First-principles data

At the r²SCAN level, YRu4Sb12 (Im-3) shows a L* of 76, an a* value of -2, a b* of -4 and a metric chroma C*_ab of 4.